Computed values

At the LDA level, monoclinic In₅N₂As₂Sb in Cm shows a density of states N(E) averaged over approximately E_F ± 0.4 eV of 0.154 states/eV per atom.

At the BLYP level, Pd4Ag5 in C2/m shows a density of states N(E) averaged over approximately E_F ± 0.4 eV of 0.427 states/eV per atom.

According to AM05, neutral Ti on the Co site in tetragonal Ti-Co-Al compound TiCo₂Al₃ in P4/mmm (24-atom simulation cell) has a density of states N(E) averaged over approximately E_F ± 0.4 eV of 0.715 states/eV per atom.

At the rVV10 level, monoclinic strontium nickel silicide (SrNiSi₂) in C2/m shows a density of states N(E) averaged over approximately E_F ± 0.4 eV of 0.367 states/eV per atom.

At the r2SCAN+SOC level, monoclinic Sc₆PAs₅ in C2/m shows a density of states N(E) averaged over approximately E_F ± 0.4 eV of 0.115 states/eV per atom.

According to rVV10, Cl incorporated on the S sublattice (site 6 of 6) in monoclinic TaWS₃Se in Pm (1 in every 12 substituted) has a density of states N(E) averaged over approximately E_F ± 0.4 eV of 0.410 states/eV per atom.

According to HSE06, Mo substituting for Ru in B2 TiRu in Pm-3m (1 in 16) has a density of states N(E) averaged over approximately E_F ± 0.4 eV of 0.189 states/eV per atom.

According to HSE06+D3(BJ), orthorhombic tungsten rhenium selenide (WReSe₄) in Pmmn has a density of states N(E) averaged over approximately E_F ± 0.4 eV of 0.305 states/eV per atom.

According to r²SCAN, P incorporated on the Te sublattice in tetragonal scandium palladium telluride (ScPd₅Te) in P4/mmm (1 in every 4 substituted) has a density of states N(E) averaged over approximately E_F ± 0.4 eV of 0.331 states/eV per atom.

According to PBEsol, tetragonal Hf-Ir compound Hf₂Ir in I4/mcm has a density of states N(E) averaged over approximately E_F ± 0.4 eV of 0.961 states/eV per atom.

According to MVS, tetragonal La-Cu-Ga-Al compound La₂Cu₃Ga₄Al in P4̄m2 has a density of states N(E) averaged over approximately E_F ± 0.4 eV of 0.430 states/eV per atom.

According to r²SCAN, a neutral vacant Ge site in hexagonal zirconium iron germanide (ZrFe₃Ge₂) in P6₃/mmc (36-atom simulation cell) has a density of states N(E) averaged over approximately E_F ± 0.4 eV of 0.621 states/eV per atom, a spin polarization ratio near the Fermi energy of -16.92 %, a net μ_spin per cell of 42.86 Bohr magnetons and a largest local spin magnetic moment μ_spin of 2.950 Bohr magnetons.

According to r2SCAN-L, ZrNbN2 in C2/m has a density of states N(E) averaged over approximately E_F ± 0.4 eV of 0.461 states/eV per atom.

At the HISS level, monoclinic Ba-Sn-Bi compound Ba₄Sn₂Bi₅ in P2/m shows a density of states N(E) averaged over approximately E_F ± 0.4 eV of 0.374 states/eV per atom.

At the HSE06 level, W incorporated on the Ti sublattice (site 2 of 3) in trigonal titanium tantalum gallium nitride (Ti₃TaGa₂N₂) in P3m1 (1 in every 12 substituted) shows a density of states N(E) averaged over approximately E_F ± 0.4 eV of 0.336 states/eV per atom.

At the optB86b-vdW level, monoclinic Ag-Cu-Au compound Ag₇CuAu in Cm shows a density of states N(E) averaged over approximately E_F ± 0.4 eV of 0.266 states/eV per atom.